With DFT (r2SCAN), we obtain for NbW3 (Fm-3m) a plasma frequency of 7.03 eV, an rms electron group velocity at EF of 8.61 ×10⁵ m/s and a figure of merit ρ0λ of 9.33 ×10⁻¹⁶ Ω m². With DFT (r2SCAN), we obtain for rhombohedral Pd7P3 (R-3) a density of states at the Fermi level of 0.35 per eV per atom. Calculations on the (110) facet of cubic Ag3Sn2Ge3P6 (I-43m) (outermost layer Ag2Sn2P2, subsurface 2 Ag, from the bulk band edges) with DFT (r2SCAN) yield a conduction band minimum below the vacuum level of 4.4 eV. With r2SCAN+U, we obtain for triclinic BaCu2(PO4)2 (P-1) a maximum sphere-projected spin moment of 0.74 μ_B. With DFT (r2SCAN), we obtain for hexagonal NdHg2 (P6/mmm) a resistivity × MFP, worst axis of 17.2 ×10⁻¹⁶ Ω m². With PET-OMat-S (machine-learned potential), we obtain for hexagonal SrPdZn4 (P-6m2) (remark: without LO-TO splitting) a highest-frequency Γ mode without LO–TO splitting of 197 cm^-1. Calculations on orthorhombic PtCuPTe2 (Cmc21) (-1% biaxial strain in the (100) plane) with OFR2 yield a N(E) within ~0.2 eV of EF of 0.214 states/eV per atom. Calculations on triclinic InU3O10 (P-1) with r2SCAN+U yield a shortest U–O distance of 1.85 Å and a shortest In–O distance of 2.07 Å. Calculations on C10H32CuN2O14P4 (P-1) with r2SCAN+rVV10 shifted to the HSE06 gap yield a RI at 589 nm (vibration direction 56° from a) of 1.55, a RI at 589 nm (vibration direction 36° from a) of 1.55 and a principal index of refraction at λ = 589 nm with vibration direction 33° from c of 1.58. With DFT (r2SCAN), we obtain for monoclinic K2Hg3V2O8(OH)2 (C2/m) a V/N of 15 Å^3/atom. With r2SCAN+rVV10 and r2SCAN, we obtain for monoclinic Ga3AsSe3 (Cm) a stiffness coefficient c46 of 5.5 GPa. Calculations on tetragonal Ti4CoRh (P4/mmm) with DFT (r2SCAN) yield an average Ti Bader charge of 0.83 e, an average Co Bader charge of -1.44 e and an average Rh Bader charge of -1.61 e. Calculations on orthorhombic Al4O2(BO4)(BO3) (Cmc21) with hybrid DFT (HSE06) yield a net spin moment of 0.0 Bohr magnetons per atom. Calculations on orthorhombic SrCa6Sn3N2 (Cmmm) with DFT (r2SCAN) yield a density of states at the Fermi level with spin-orbit coupling of 0.13 per eV per atom. With r2SCAN+rVV10, we obtain for rhombohedral ZrSe2 (R-3m) a me* in the ab plane of 0.37 m_0 and an electron effective mass along c of 0.78 m_0. Calculations on rhombohedral K2Pt(IO3)6 (R-3) with DFT (r2SCAN) yield an average K Bader charge of 0.90 e, an average Pt Bader charge of 1.71 e, an average I Bader charge of 2.68 e and an average O Bader charge of -1.09 e. With DFT (r2SCAN), we obtain for orthorhombic Nb2Ru2In (Cmcm) an enthalpy of formation of -0.3 eV per atom. With an estimate of Ce³⁺'s light (r2SCAN+U ΔSCF and a learned potential's force constants), we obtain for Cs2CaH4 (I4/mmm) an estimated Ce³⁺ Stokes shift of 0.29 eV and an estimated FWHM of each of the two Ce³⁺ emission bands at room temperature of 311 meV. Calculations on tetragonal FePt6In (P4/mmm) with DFT (r2SCAN) yield an incompressibility of 232 GPa. With hybrid DFT (HSE06), we obtain for HfNb2TaN4 (P3m1) a calculated E_gap of 0.0 eV. With r2SCAN+rVV10 with HSE06 band edges, we obtain for a Hf5Al3N(10-10) contact on rhombohedral BaTiO3(11-20) (remark: this method failed a lab check: a barrier's change between two metals on one substrate) an electron injection barrier of 0.24 eV and a hole injection barrier of 3.43 eV. Calculations on monoclinic Rb2SrUTe4 (P2/m) with r2SCAN+rVV10 yield an energy above the hull (EAH) of 1 meV atom⁻¹, a cohesion energy of 3.88 eV per atom, a density of 5.28 g cm⁻³ and a formation energy with SOC of -1.417 eV per atom. With r2SCAN+rVV10, we obtain for Fm-3m BaTe(100) on I-42m Zr3GeO8(001) a work of separation per unit area of 0.756 J/m2, a minimum distance across the interface d_min of 2.81 Å and a dipole-induced potential shift at the interface of -0.800 eV. With DFT (r2SCAN), we obtain for cubic perovskite BaRuO3 a density of states at the Fermi level of 0.25 per eV per atom. Calculations on trigonal Rb3Ag2FeF9 (P-3m1) with hybrid DFT (HSE06) yield a calculated E_gap of 0.0 eV. With DFT (r2SCAN), we obtain for triclinic MgSnP2O7 (P-1) a K/G of 1.56, a longitudinal speed of sound of 5.33 km/s, a transverse speed of sound of 3.13 km/s, a Debye velocity of 3.47 km/s, a Debye temperature TD of 444 K and a κL,min of 1.2 W m-1 K-1. With DFT (r2SCAN), we obtain for monoclinic Y8FeGa2 (C2/m) a shortest interatomic distance of 2.845 Å. With an optimally tuned hybrid (PBE-based, with a spin-orbit correction), we obtain for hexagonal Na3Sr3GaP4 (P63mc) a calculated band gap indirectness (E_dir − Eg) from the optimally tuned hybrid of 0.00 eV. Calculations on trigonal CaCu2AgAs2 (P-3m1) with DFT (r2SCAN) yield a principal EFG component Vzz at the Ca site of 0.30 ×10²¹ V/m², an asymmetry parameter η of the Ca EFG tensor of 0.00, an unsigned quadrupole coupling constant (QCC) of Ca of 0.300 MHz, a maximum calcium nuclear quadrupole resonance (NQR) frequency of 0.064 MHz, a principal EFG component Vzz at the Cu site of 2.37 ×10²¹ V/m² and an asymmetry parameter η of the Cu EFG tensor of 0.00. With r2SCAN+U shifted to the HSE06 gap, we obtain for inverse trirutile Cr2TeO6 a direct absorption edge (α = 1 μm⁻¹) of 4.16 eV, a calculated blueshift of the absorption onset from the bandgap of 0.67 eV, a direct absorption edge (α = 10 μm⁻¹) of 4.72 eV, an α_direct at λ = 589 nm of 0.00 per μm and a limiting efficiency of a 0.5-micrometre-thick solar cell based on the direct absorption spectrum of 0.2 %. Calculations on orthorhombic TiNbAs (Pnma) with DFT (r2SCAN) yield a plasma frequency of 3.06 eV, an rms electron group velocity at EF of 3.49 ×10⁵ m/s, a figure of merit ρ0λ of 19.6 ×10⁻¹⁶ Ω m², a minimum plasma frequency of 2.70 eV, a maximum Drude plasma frequency of 3.30 eV and a ρ0λ along the best axis of 17.1 ×10⁻¹⁶ Ω m². With r2SCAN+rVV10, we obtain for an Al(110)/HfSiO4(101) junction, coincidence cell 2 (remark: this method failed a lab check: work of separation) a work of separation per unit area of 1.30 J/m2.